formula & space group & case & method & result \\
\hline
HfTiNi2W2 & Imm2 & - & r2SCAN & lowest zone-centre optic mode frequency (negative when imaginary) 33.75 cm⁻¹ \\
barium hexafluoroarsenate (Ba(AsF6)2) & P-1 & - & r²SCAN+rVV10 & m_e* 0.92 m_e \\
ErRhSn(0001) slab & P-62m & sites: 1 & RPA, on RPBE's structures & H adsorption energy (RPA) -0.61 eV; CO adsorption energy (RPA) -1.95 eV; RPA adsorption energy of H relative to that of CO 1.33 eV \\
MnRh14Ir & P4/mmm & - & r2SCAN & electric field gradient (EFG) V_zz at manganese nuclei 0.76 ×10²¹ V/m²; asymmetry parameter of the electric field gradient at Mn 0.00; Mn NQCC (absolute value) 6.06 MHz; frequency of the uppermost Mn NQR line 1.82 MHz \\
carbon (C) & Fmmm & - & r²SCAN+rVV10 & ε_2 at 3 eV excluding the intraband (Drude) term 5.2; ε_2 at 5 eV excluding the intraband (Drude) term 3.6 \\
aluminum orthoniobate (AlNbO4) & Cmmm & uniaxial strain ∥ [100]: -1.5% & HSE06+BSE & binding energy E_b of the lowest-energy direct exciton 0.573 eV \\
Ba2Pt4BiSb3 & P-4m2 & 121Sb Mössbauer spectrum & r²SCAN+rVV10 & average Mössbauer isomer shift (IS) referenced to InSb 0.75 mm/s \\
C33H34BLiN2O6 & P1 & - & HSE06 & theoretical VBM–CBM gap 4.6 eV \\
V2WSi2 & P4/mbm & - & r2SCAN & average interband contribution to Im(ε) in the 800–2500 nm range 39 \\
BaY2MgO5 & Immm & - & r²SCAN+rVV10 & compression modulus 141 GPa \\
Ag3SbO4 & C222_1 & - & HSE06 & theoretical direct band gap 1.36 eV \\
K3ZrIr2O9 & P63/mmc & - & r2SCAN & magnetic moment 0.0 μB/atom \\